{"compound": "InMo₃", "space_group": "Pm3̄n", "method": "r²SCAN", "E_f [eV atom⁻¹]": 0.1}
{"compound": "SnGe₃Br₈", "space_group": "R3̄m", "method": "r2SCAN+rVV10", "hole effective mass m_h* in the (001) plane [m0]": 2.0, "m_h* along c [m0]": 3.7}
{"compound": "AlMgON", "space_group": "Pca2₁", "method": "r²SCAN", "largest longitudinal piezoelectric stress constant [C/m²]": 1.59, "effective d_33 along the optimum direction [pC/N]": 8.9, "maximum piezoelectric strain constant in shear [pC/N]": 11.2, "abs(d_h) [pC/N]": 1.0, "effective g_33 along the optimum direction [mV m/N]": 99.5, "maximum thickness-mode electromechanical coupling coefficient k_t² [%]": 12.0}
{"compound": "ZrSiO₄(100)/ZnSnAs₂(101) interface", "method": "r2SCAN+rVV10 with HSE06 band edges", "valence band offset E_v(film) − E_v(substrate) [eV]": -4.23, "conduction band offset E_c(film) − E_c(substrate) [eV]": 1.61}
{"compound": "Tl2AcPuS4", "space_group": "P2/m", "method": "r2SCAN+rVV10", "saturation magnetic polarisation J_s [T]": 0.25}
{"compound": "RbB2AsO6", "space_group": "Pna21", "system": "temperature: 300", "method": "Boltzmann equation in r2SCAN", "average lattice thermal conductivity at 300 K (r2SCAN) [W m⁻¹ K⁻¹]": 1.1, "lattice thermal conductivity along the least conductive direction at 300 K (BTE, r2SCAN) [W m⁻¹ K⁻¹]": 0.32, "r2SCAN Boltzmann-transport lattice thermal conductivity anisotropy (highest/lowest direction) at 300 K": 5.96, "mean phonon Γ/ω at 300 K (r2SCAN BTE) [%]": 4.93, "relative coherence contribution to the lattice thermal conductivity at 300 K (BTE, r2SCAN) [%]": 28.51}
{"compound": "Bi₂MnZr₃Sc₃", "space_group": "P6̄2m", "method": "r²SCAN", "net magnetic moment μ [μ_B/atom]": 0.0}
{"compound": "Al₂B", "space_group": "P3̄m1", "system": "constrained to the Al₂C lattice", "method": "BEEF-vdW", "lowest zone-center optical phonon frequency (negative if imaginary) [cm^-1]": 275.6}